{"formula": "UIr", "sg": "Cmcm", "xc": "DFT (r2SCAN)", "g(EF) [per eV per atom]": 1.46}
{"formula": "C₁₈H₁₀Br₂N₂O₂S", "sg": "C2/c, no. 15", "xc": "r2SCAN+rVV10", "energy spacing of the two uppermost valence bands [eV]": 0.00}
{"formula": "Ge₂Pt₂Sr", "sg": "P4/nmm, no. 129", "xc": "DFT (r2SCAN)", "formation energy from the elements [eV/atom]": -0.85}
{"formula": "Al₃Ru", "sg": "P-3m1, no. 164", "xc": "WC", "DOS within ~0.2 eV of EF [states/eV per atom]": 0.561}
{"formula": "AsCl₂Pr₃S₅", "sg": "Cc, no. 9", "xc": "DFT (r2SCAN)", "average Bader volume of Pr [Å³]": 19.5, "average Bader volume of As [Å³]": 18.2, "average Bader volume of S [Å³]": 27.3, "average Bader volume of Cl [Å³]": 29.2}
{"formula": "Au₄La₂MgSn", "sg": "P-3m1, no. 164", "xc": "DFT (r2SCAN)", "C_abs/V of a small sphere in water (400–700 nm) [μm²/μm³]": 23, "C_abs/V of a small sphere in water (700–1350 nm) [μm²/μm³]": 6.6}
{"formula": "In₂La₂Mg", "sg": "P4/mbm, no. 127", "xc": "DFT (r2SCAN)", "cell volume per atom [Å^3/atom]": 30.9}
{"formula": "chalcopyrite BCuS₂", "case": "fluorine incorporated on the sulfur sublattice (F(S))", "xc": "r2SCAN with HSE06 band edges", "emission FWHM at 300 K for hole capture in charge state 0 [eV]": 0.36}